Calculated properties

| Crystal | Space group | Functional | Result |
|---|---|---|---|
| Sc6FeCu5 | Immm | r²SCAN | formation energy relative to the convex hull 46 meV/atom; cohesive energy of the solid 4.23 eV per atom; electronic DOS g(E_F) 0.77 per eV per atom; unrenormalized Sommerfeld coefficient γ_0 21.7 mJ/(mol K²); crystal density 5.31 g/cm³ |
| CaPdBi3 | Amm2 | r2SCAN+rVV10 | formation energy relative to the convex hull 84 meV/atom; cohesive energy of the solid 3.29 eV per atom; electronic DOS g(E_F) 0.41 per eV per atom; unrenormalized Sommerfeld coefficient γ_0 4.85 mJ/(mol K²); crystal density 9.12 g/cm³; ΔH_f (incl. SOC) -0.425 eV per atom |
| Sr5In5Sn | P-6m2 | r²SCAN | formation energy relative to the convex hull 87 meV/atom; cohesive energy of the solid 2.76 eV per atom; electronic DOS g(E_F) 0.44 per eV per atom; unrenormalized Sommerfeld coefficient γ_0 11.3 mJ/(mol K²); crystal density 5.21 g/cm³; ΔH_f (incl. SOC) -0.563 eV per atom |
| Tb2CuGe4O12 | P-1 | r²SCAN | isochoric heat capacity C_V at T = 50 K 63 J/(mol K); isochoric heat capacity C_V at T = 100 K 158 J/(mol K); isochoric heat capacity C_V at T = 200 K 281 J/(mol K); isochoric heat capacity C_V at T = 298 K 350 J/(mol K); isochoric heat capacity C_V at T = 600 K 431 J/(mol K); isochoric heat capacity C_V at T = 1000 K 458 J/(mol K) |